Calculated properties

formula; space group; system; theory; remark; transition level (+/−) above Ev [eV]; transition level (+/−) below Ec [eV]
Hf₃O₃N₂; Cmcm, orthorhombic; interstitial H atom (Hᵢ); r2SCAN with HSE06 band edges; further charges may be stable; 2.78; 1.79